C4N4Te (P212121) was studied in r²SCAN+rVV10, where its m*_DOS (electrons) equals 3.8 m_0, its Nc at 300 K equals 1.9e+20 per cm³, its energy separation between the two lowest conduction bands equals 0.00 eV, its hole effective mass equals 3.0 m_0, its valence-band density-of-states effective mass equals 4.2 m_0 and its NV (300 K) equals 2.2e+20 per cm³.
Within r2SCAN, Cs2F8Sb (C2/m) is found to have a m*_DOS (electrons) of 20 m_0, a Nc at 300 K of 2.2e+21 per cm³, a gap to the next-higher conduction band in the same spin channel of 2.42 eV, an energy of the opposite-spin conduction band minimum above the CBM of 2.42 eV, a valence-band density-of-states effective mass of 21 m_0 and a NV (300 K) of 2.5e+21 per cm³.
Within r2SCAN, B2Ga2O7Sr (Cmcm) is found to have a m*_DOS (electrons) of 0.43 m_0, a Nc at 300 K of 7.1e+18 per cm³, an energy separation between the two lowest conduction bands of 2.33 eV, a hole effective mass of 5.0 m_0, a valence-band density-of-states effective mass of 8.1 m_0 and a NV (300 K) of 5.8e+20 per cm³.
Within r2SCAN, CsNaLaF5 (C2/c) is found to have a m*_DOS (electrons) of 0.60 m_0, a Nc at 300 K of 1.2e+19 per cm³, an energy separation between the two lowest conduction bands of 0.61 eV, a hole effective mass of 10 m_0, a valence-band density-of-states effective mass of 15 m_0 and a NV (300 K) of 1.4e+21 per cm³.
Within r²SCAN+U, Rb2BiCo3F12 (rubidium bismuth cobalt fluoride) (C2/m) is found to have a m*_DOS (electrons) of 5.8 m_0, a Nc at 300 K of 3.5e+20 per cm³, a gap to the next-higher conduction band in the same spin channel of 0.22 eV, an energy of the opposite-spin conduction band minimum above the CBM of 2.64 eV, a hole effective mass of 11 m_0 and a valence-band density-of-states effective mass of 7.8 m_0.
Within r2SCAN, AcCuPuO6 (C2) is found to have a m*_DOS (electrons) of 18 m_0, a Nc at 300 K of 1.8e+21 per cm³, a gap to the next-higher conduction band in the same spin channel of 0.10 eV, a hole effective mass of 7.0 m_0, a valence-band density-of-states effective mass of 11 m_0 and a NV (300 K) of 9.6e+20 per cm³.
YSO (Y2SiO5) (P21/c) was studied in r2SCAN, where its m*_DOS (electrons) equals 1.5 m_0, its Nc at 300 K equals 4.7e+19 per cm³, its energy separation between the two lowest conduction bands equals 0.27 eV, its hole effective mass equals 3.6 m_0, its valence-band density-of-states effective mass equals 7.2 m_0 and its NV (300 K) equals 4.8e+20 per cm³.
Within r²SCAN+rVV10, Cs4NiAs2 (R-3m) is found to have a m*_DOS (electrons) of 3.1 m_0, a Nc at 300 K of 1.4e+20 per cm³, a gap to the next-higher conduction band in the same spin channel of 0.05 eV, a hole effective mass of 3.8 m_0, a valence-band density-of-states effective mass of 3.2 m_0 and a NV (300 K) of 1.5e+20 per cm³.
KTlPaCl6 (potassium thallium protactinium chloride) (P-31c) was studied in r²SCAN+rVV10, where its m*_DOS (electrons) equals 16 m_0, its Nc at 300 K equals 1.6e+21 per cm³, its gap to the next-higher conduction band in the same spin channel equals 0.00 eV, its energy of the opposite-spin conduction band minimum above the CBM equals 0.35 eV, its valence-band density-of-states effective mass equals 22 m_0 and its NV (300 K) equals 2.6e+21 per cm³.
Within r2SCAN, RbLiY2O4 (Cmcm) is found to have a m*_DOS (electrons) of 0.87 m_0, a Nc at 300 K of 2e+19 per cm³, an energy separation between the two lowest conduction bands of 0.17 eV, a hole effective mass of 4.4 m_0, a valence-band density-of-states effective mass of 7.6 m_0 and a NV (300 K) of 5.3e+20 per cm³.
Within r2SCAN, LiBaScSe3 (lithium barium scandium selenide) (Cmcm) is found to have a m*_DOS (electrons) of 0.64 m_0, a Nc at 300 K of 1.3e+19 per cm³, an energy separation between the two lowest conduction bands of 0.38 eV, a hole effective mass of 0.54 m_0, a valence-band density-of-states effective mass of 0.71 m_0 and a NV (300 K) of 1.5e+19 per cm³.
NaPb2BiCl8 (sodium lead bismuth chloride) (P2/m) was studied in r²SCAN+rVV10, where its m*_DOS (electrons) equals 2.1 m_0, its Nc at 300 K equals 7.9e+19 per cm³, its energy separation between the two lowest conduction bands equals 0.01 eV, its hole effective mass equals 1.1 m_0, its valence-band density-of-states effective mass equals 1.1 m_0 and its NV (300 K) equals 3.1e+19 per cm³.
Ra2TcF8 (radium technetium fluoride) (C2/m) was studied in r2SCAN, where its m*_DOS (electrons) equals 20 m_0, its Nc at 300 K equals 2.3e+21 per cm³, its gap to the next-higher conduction band in the same spin channel equals 0.12 eV, its energy of the opposite-spin conduction band minimum above the CBM equals 1.13 eV, its hole effective mass equals 34 m_0 and its valence-band density-of-states effective mass equals 19 m_0.
H2K2Po (C2/c) was studied in r²SCAN+rVV10, where its m*_DOS (electrons) equals 1.4 m_0, its Nc at 300 K equals 4e+19 per cm³, its energy separation between the two lowest conduction bands equals 0.09 eV, its hole effective mass equals 12 m_0, its valence-band density-of-states effective mass equals 26 m_0 and its NV (300 K) equals 3.3e+21 per cm³.
Within r²SCAN+rVV10, C8H12BClN4Se2Zn (P-1) is found to have a m*_DOS (electrons) of 2.0 m_0, a Nc at 300 K of 7.3e+19 per cm³, an energy separation between the two lowest conduction bands of 0.13 eV, a hole effective mass of 4.1 m_0, a valence-band density-of-states effective mass of 3.3 m_0 and a NV (300 K) of 1.5e+20 per cm³.
Within r2SCAN, CClEuO2 (C2/m) is found to have a m*_DOS (electrons) of 7.7 m_0, a Nc at 300 K of 5.3e+20 per cm³, a gap to the next-higher conduction band in the same spin channel of 2.07 eV, an energy of the opposite-spin conduction band minimum above the CBM of 0.10 eV, a valence-band density-of-states effective mass of 42 m_0 and a NV (300 K) of 6.8e+21 per cm³.
Within r2SCAN, YOF (P21/c) is found to have a m*_DOS (electrons) of 0.55 m_0, a Nc at 300 K of 1e+19 per cm³, an energy separation between the two lowest conduction bands of 0.43 eV, a hole effective mass of 2.0 m_0, a valence-band density-of-states effective mass of 8.6 m_0 and a NV (300 K) of 6.3e+20 per cm³.
Within r²SCAN+rVV10, Cs2InBr5 (cesium indium bromide) (I4mm) is found to have a m*_DOS (electrons) of 0.50 m_0, a Nc at 300 K of 8.9e+18 per cm³, an energy separation between the two lowest conduction bands of 1.88 eV, a hole effective mass of 2.8 m_0, a valence-band density-of-states effective mass of 6.7 m_0 and a NV (300 K) of 4.3e+20 per cm³.
Within r2SCAN, Br2CsF7 (P21/c) is found to have a m*_DOS (electrons) of 13 m_0, a Nc at 300 K of 1.2e+21 per cm³, an energy separation between the two lowest conduction bands of 0.00 eV, a hole effective mass of 19 m_0, a valence-band density-of-states effective mass of 11 m_0 and a NV (300 K) of 9.3e+20 per cm³.
cesium tetrabromogallate (CsGaBr4) (Pnma) was studied in r²SCAN+rVV10, where its m*_DOS (electrons) equals 0.65 m_0, its Nc at 300 K equals 1.3e+19 per cm³, its energy separation between the two lowest conduction bands equals 0.01 eV, its hole effective mass equals 3.9 m_0, its valence-band density-of-states effective mass equals 7.8 m_0 and its NV (300 K) equals 5.5e+20 per cm³.
Rb3Pm2TmSe6 (rubidium promethium thulium selenide) (C2/m) was studied in r²SCAN+rVV10, where its m*_DOS (electrons) equals 1.3 m_0, its Nc at 300 K equals 3.9e+19 per cm³, its energy separation between the two lowest conduction bands equals 0.30 eV, its hole effective mass equals 0.74 m_0, its valence-band density-of-states effective mass equals 1.4 m_0 and its NV (300 K) equals 4.2e+19 per cm³.
Within r²SCAN+rVV10, the Sr-Zn-Bi compound Sr2ZnBi2 (Cmc21) is found to have a m*_DOS (electrons) of 0.068 m_0, a Nc at 300 K of 4.4e+17 per cm³, an energy separation between the two lowest conduction bands of 0.64 eV, a hole effective mass of 0.44 m_0, a valence-band density-of-states effective mass of 0.62 m_0 and a NV (300 K) of 1.2e+19 per cm³.
CaBi2O4 (calcium bismuth oxide) (R-3m) was studied in r²SCAN+rVV10, where its m*_DOS (electrons) equals 3.2 m_0, its Nc at 300 K equals 1.4e+20 per cm³, its energy separation between the two lowest conduction bands equals 1.18 eV, its hole effective mass equals 2.9 m_0, its valence-band density-of-states effective mass equals 8.3 m_0 and its NV (300 K) equals 6e+20 per cm³.
Within r2SCAN, In2HfTeO8 (Cmmm) is found to have a m*_DOS (electrons) of 0.35 m_0, a Nc at 300 K of 5.2e+18 per cm³, an energy separation between the two lowest conduction bands of 2.66 eV, a hole effective mass of 1.2 m_0, a valence-band density-of-states effective mass of 3.4 m_0 and a NV (300 K) of 1.5e+20 per cm³.
lanthanum yttrium sulfide (LaYS3) (Pnma) was studied in r2SCAN, where its m*_DOS (electrons) equals 0.47 m_0, its Nc at 300 K equals 8.2e+18 per cm³, its energy separation between the two lowest conduction bands equals 0.47 eV, its hole effective mass equals 1.1 m_0, its valence-band density-of-states effective mass equals 2.3 m_0 and its NV (300 K) equals 8.5e+19 per cm³.
NiO9Se3 (Cc) was studied in r²SCAN+U, where its m*_DOS (electrons) equals 4.1 m_0, its Nc at 300 K equals 2.1e+20 per cm³, its gap to the next-higher conduction band in the same spin channel equals 0.11 eV, its hole effective mass equals 8.5 m_0, its valence-band density-of-states effective mass equals 9.4 m_0 and its NV (300 K) equals 7.3e+20 per cm³.
CdMgSSe (P3m1) was studied in r²SCAN+rVV10, where its m*_DOS (electrons) equals 0.18 m_0, its Nc at 300 K equals 2e+18 per cm³, its energy separation between the two lowest conduction bands equals 1.63 eV, its hole effective mass equals 1.0 m_0, its valence-band density-of-states effective mass equals 2.2 m_0 and its NV (300 K) equals 8e+19 per cm³.
Within r2SCAN, FrLa2F7 (francium lanthanum fluoride) (Cmmm) is found to have a m*_DOS (electrons) of 0.59 m_0, a Nc at 300 K of 1.1e+19 per cm³, an energy separation between the two lowest conduction bands of 0.36 eV, a hole effective mass of 2.7 m_0, a valence-band density-of-states effective mass of 9.8 m_0 and a NV (300 K) of 7.7e+20 per cm³.
Within r²SCAN+rVV10, Cr2H24I3N9 (P63/mmc) is found to have a m*_DOS (electrons) of 2.2 m_0, a Nc at 300 K of 7.9e+19 per cm³, a gap to the next-higher conduction band in the same spin channel of 0.00 eV, a hole effective mass of 42 m_0, a valence-band density-of-states effective mass of 14 m_0 and a NV (300 K) of 1.3e+21 per cm³.
(H3O)SO3Cl (Pnma) was studied in r²SCAN+rVV10, where its m*_DOS (electrons) equals 1.6 m_0, its Nc at 300 K equals 5e+19 per cm³, its energy separation between the two lowest conduction bands equals 0.07 eV, its hole effective mass equals 5.7 m_0, its valence-band density-of-states effective mass equals 5.8 m_0 and its NV (300 K) equals 3.5e+20 per cm³.
NaMnAlF6 (P-31c) was studied in r²SCAN+U, where its m*_DOS (electrons) equals 0.58 m_0, its Nc at 300 K equals 1.1e+19 per cm³, its gap to the next-higher conduction band in the same spin channel equals 0.80 eV and its energy offset ΔE to the next same-spin valence band equals 0.00 eV.
Within r²SCAN+rVV10, boron trichloride (BCl3) (P63/m) is found to have a m*_DOS (electrons) of 3.0 m_0, a Nc at 300 K of 1.3e+20 per cm³, an energy separation between the two lowest conduction bands of 0.22 eV, a hole effective mass of 3.8 m_0, a valence-band density-of-states effective mass of 15 m_0 and a NV (300 K) of 1.4e+21 per cm³.